Simulation summary

When a lithium atom occupying a calcium lattice site in BaCaGa<sub>4</sub>O<sub>8</sub> in Imm2 (under the most favorable growth conditions for the defect) is calculated with r2SCAN with HSE06 band edges, the defect formation energy at mid-gap is 1.82 eV.

When Pd3Au2In2 in R-3m is calculated with r2SCAN, the ε<sub>2</sub>^inter(3 eV) is 9.9 and the ε<sub>2</sub>^inter(5 eV) is 5.0.

When SiSe in Imma is calculated with GW (G₀W₀@HSE06), the calculated minimum direct energy gap is 1.301 eV.

We ran HSE06 with spin–orbit coupling on AgHg<sub>2</sub>GaSe<sub>4</sub> in I-42m and found that its valence-band effective DOS at 300 K is 2e+19 per cm³.

We ran r2SCAN+U and HSE06 on Sr<sub>2</sub>WMoO<sub>6</sub> in P2<sub>1</sub>/c and found that its optical permittivity ε<sub>opt</sub> is 6.46, its ε<sub>ionic</sub> is 12.8, its index of refraction (n) is 2.54, its Δn is 0.161, its sub-bandgap reflectance is 0.190 and its electronic contribution to the polarizability is 20.0 Å³ per formula unit.

We ran r2SCAN+rVV10 on Ag6AuTe4 in Cm, monoclinic and found that its N(E<sub>F</sub>) including spin-orbit coupling is 0.49 per eV per atom.

When Ho2Pt5Si2 in P4/mmm is calculated with r2SCAN (remark: 4f moments left out), the net magnetization is 0.00 Bohr magnetons per atom.

We ran r2SCAN on Ba<sub>4</sub>Pt in Pm-3m (+1.5% (001) biaxial strain) and found that its calculated energy gap is 0.00 eV.